Simulation summary

Calculations on HfLa₂N₂S₂ (I4/mmm) with r2SCAN yield a B_0 of 119 GPa.
Calculations on a substitutional Zn impurity (Al or Ga site) at the Al₀.₅Ga₀.₅As/GaAs(001) interface (incorporated dose: 1.56x10^14 at/cm2) with r2SCAN yield an E(Ga site, bulk GaAs) − E(main interface site) of -0.03 eV, an energy change on moving the impurity from the main interface site to the gallium site in the eighth atomic layer of GaAs of -0.02 eV, an energy on the Ga site in the fourth atomic layer of GaAs relative to the main interface site of 0.00 eV, an energy at the Ga site in the second atomic layer of GaAs relative to the main interface site of 0.02 eV, an impurity energy on the Ga sublattice in the first atomic plane of Al₀.₅Ga₀.₅As, referenced to the principal interfacial site of 0.06 eV and an impurity energy on the Al sublattice in the first atomic plane of Al₀.₅Ga₀.₅As, referenced to the principal interfacial site of 0.04 eV.
Calculations on scheelite-type O₄OsRb with HSE06 yield a theoretical band gap of 1.80 eV.
With r2SCAN, we obtain for Cu₄PtY₅ (P4/mmm) an elastic stiffness constant C11 of 133 GPa, an elastic stiffness constant C12 of 56.6 GPa, an elastic stiffness constant C13 of 56.0 GPa, an elastic stiffness constant C33 of 130 GPa, an elastic stiffness constant C44 of 36.8 GPa and an elastic stiffness constant C66 of 37.9 GPa.
Calculations on Ba₆GaInO₁₀ (I4̄2m) ((001) plane strained biaxially by -1.5%) with PBEsol yield a cell volume per atom of 16.9 Å^3/atom.
Calculations on InNZr (P3m1) with r2SCAN yield a theoretical density of 7.17 g/cm^3, an E_hull (compound itself excluded from the hull) of 135 meV per atom, a cohesive energy (E_coh) of 5.46 eV/atom and a density of states at the Fermi energy of 0.31 per eV per atom.
With r2SCAN, we obtain for a neutral vacant Cu site in Cu₂KNbSe₄ (Ama2) a net moment change per monovacancy (ΔM_vac) of 0.00 μB.
Calculations on AsCuOSe (P2₁) with r²SCAN+SOC yield an energy separation of the spin-split valence bands of 18 meV, a VB spin-splitting coefficient α of 0.24 eV Å and a CB spin splitting of 22 meV.
With r²SCAN+rVV10, we obtain for Immm LiC(101) on P63/mmc MoTe2(0001) a work per unit area to separate the interface into two free surfaces of 0.290 J/m², a shortest distance across the interface of 2.98 Å and a dipole potential step across the interface of -0.00766 eV.
Calculations on Br₄Cl₂LaLu (C2) with r²SCAN+D3(BJ) yield a ΔH_f of -2.45 eV/atom.
With r2SCAN, we obtain for P₂Sc₃Te (P6₃/mmc) a plasma frequency of 3.0 eV, an RMS Fermi speed of 0.52 ×10⁶ m/s, a N(E_F) for both spins of 0.27 per eV per atom, an electron-phonon coupling strength of 0.13, an electron–phonon transport coupling constant λ_tr of 0.16 and a median phonon energy weighted by α_tr²F(ω)/ω of 26 meV.
Calculations on ScMoN3 (Pmc21) with r2SCAN yield a min. optical phonon freq. at Γ (imag. as negative) of 98.71 cm⁻¹.
Calculations on Pb3Sc4O9 (R3) with DD-r²SCANH yield a theoretical band gap of 3.56 eV.
With r2SCAN, we obtain for Co₅Sc (F4̄3m) a site-projected magnetic moment of Sc of -0.40 μB.
With r2SCAN, we obtain for Ca2MnPt2 (Immm) an unsigned quadrupole coupling constant (QCC) of Mn of 71.4 MHz and a frequency of the uppermost Mn NQR line of 19.7 MHz.
With DD-RSH-CAM, we obtain for H at an interstitial site in cubic O₃SrTi (Pm3̄m) (remark: The perfect crystal gains by a distortion that a defect or a carrier set off in another calculation, so it is probably unstable at 0 K, and these numbers are for the undistorted form) a free-to-bound emission linewidth at 300 K (hole capture in charge state 0) of 0.67 eV.